Computed values

crystal  symmetry  method  result
MgZrBi  P4/nmm, #129  PET-OMAD-S (machine-learned potential)  volume of the unit cell 144.5 Å³; number of atoms in the cell 6; volume per atom 24.09 Å³
wurtzite InN  P6₃mc, #186  r2SCAN  volume of the unit cell (Z = 2) 62.56 Å³
Ba₇Sr₄Ca  P3̄m1, #164  PBEsol  volume of the unit cell (12 atoms) 651.5 Å³
NbO₂  P3̄m1, #164  PBE+D3(BJ)  volume of the unit cell 37.74 Å³; number of formula units Z 1